Simulation summary

manganese disilicide [C2/m]
functional: r2SCAN
net magnetic moment: 0.0 μB/atom

Cs3Nd2SmS6 [C2/m]
functional: r2SCAN+rVV10
nearest neighbours (Sm–S): 2.83 Å
nearest neighbours (Nd–S): 2.86 Å
nearest neighbours (Cs–S): 3.48 Å

TiMoSi4 [F222]
functional: BEEF-vdW
volume: 14 Å³/atom

Zr2IrSi2 [P4/mbm]
functional: r2SCAN
root mean square Fermi speed: 0.27 ×10⁶ m/s
coupling weighted logarithmic mean phonon energy: 19 meV
coupling weighted root mean square phonon energy: 25 meV
lambda times mean square phonon energy: 220 meV²
phonon energy below which half of lambda lies: 17 meV
highest phonon energy: 58 meV

ordered CdSnSb0.5As1.5 [C2], mobile holes (h⁺)
functional: r2SCAN with spin–orbit coupling
remark: The undoped crystal's own electrons and holes change the coefficient by 10 μV/K or more up to 10¹⁹ per cm³ at 300 K, up to 10¹⁹ at 600 K and up to 10²⁰ at 900 K, and the second set's often at heavier doping and lower temperature too. Those values, of which some even have their sign reversed, hang on the gap, and on giving electrons and holes the same relaxation time. r2SCAN usually makes a gap too narrow. HSE06 gives these bands a gap of 0.11 eV
highest power factor over relaxation time (300 K): 6.0 ×10¹⁰ W/(m K² s)
highest power factor over relaxation time (600 K): 21 ×10¹⁰ W/(m K² s)
highest power factor over relaxation time (900 K): 41 ×10¹⁰ W/(m K² s)

YCu2ScO4 [P-3m1], electrons in the conduction band
functional: r2SCAN with spin–orbit coupling
Seebeck coefficient at 900 K (doping 1e+18 per cm³): -746 μV/K
Seebeck coefficient at 900 K (doping 1e+19 per cm³): -548 μV/K
Seebeck coefficient at 900 K (doping 1e+20 per cm³): -351 μV/K
Seebeck coefficient at 900 K (doping 1e+21 per cm³): -164 μV/K

ordered FeTe0.25Se0.75 [Amm2]
functional: r2SCAN+rVV10
electrons per atom (filled shells, Se 4p): 4.7
band centre from the valence band top (filled shells, Se 4p): -3.86 eV

Sn5PbSi4Ge2 [P1]
functional: r2SCAN
density: 5.241 g/cm³
mean distance to the nearest neighbour: 2.519 Å
lattice constant a: 7.405 Å
lattice constant b: 7.409 Å
lattice constant c: 7.459 Å
mean distance from Sn to its 4 nearest neighbours: 2.702 Å

nickel thiophosphate [R-3], calculated at 300 K
functional: r2SCAN+rVV10
median speed (heat carriers along the best direction): 3.2 km/s
median lifetime (heat carriers along the best direction): 11 ps

P-31m SrSb2O6(11-20) on Fm-3m CaF2(110)
functional: r2SCAN+rVV10
work of separation: 0.93 J/m²
shortest distance across: 2.03 Å
interface dipole: 2.05 eV

P63/mmc Mo2GaC(0001) on P42/nmc ZrO2(001)
functional: r2SCAN+rVV10
remark: this method failed a lab check: work of separation
work of separation: 2.33 J/m²

PrPdCd [P-62m]
functional: r2SCAN
plasma frequency: 3.35 eV
rms Fermi velocity: 3.85 ×10⁵ m/s
resistivity times mean free path: 18.3 ×10⁻¹⁶ Ω m²
lowest plasma frequency: 2.86 eV
highest plasma frequency: 4.17 eV
resistivity times mean free path along best axis: 12.1 ×10⁻¹⁶ Ω m²

Y2Pt3GaSi4 [P-4m2]
functional: r2SCAN
colour CIELAB (L*): 73
colour CIELAB (a*): 3
colour CIELAB (b*): -2
colour CIELAB (C*): 4

ordered Sr0.5Ca0.5In2O4 [R3m], calculated at 600 K
functional: r2SCAN
lattice thermal conductivity within one 100 nm grain (a): 2.2 W/(m K)
lattice thermal conductivity within one 100 nm grain (b): 2.2 W/(m K)
lattice thermal conductivity within one 100 nm grain (c): 2.1 W/(m K)

MgGa2O4 [P4122], (100) surface, ending in half a plane of Ga2O4 over MgGa3O4
functional: r2SCAN
outer atoms move out from slab middle (O): -0.01 Å
outer atoms move out from slab middle (Ga): -0.21 Å

Cs2AgIrF6 [Fm-3m]
functional: r2SCAN
nearest neighbours (Ir–F): 2.03 Å
nearest neighbours (Ag–F): 2.42 Å
nearest neighbours (Cs–F): 3.15 Å